DFT results

1. Sr3Ta6Si4O26 (P-62m): r2SCAN meta-GGA C11 239 GPa, C12 78.7 GPa, C13 5.8 GPa, C33 211 GPa, C44 59.6 GPa
2. triclinic NaAg2BiBrCl5 (P1, #1): r2SCAN meta-GGA mean separation ⟨d⟩ between chlorine and its 4 closest neighbors 2.789 Å